DFT results

Calculations on CoGe2 (cobalt digermanide) (space group Cmce, #64) ((001) biaxial strain, ε∥ = +1.5%, ε⊥ = 0) with PET-OMat-S (machine-learned potential) yield an E_strained − E_unstrained of 5.667 meV per atom and an avg. in-plane stress (+ = tension) of 4.015 GPa.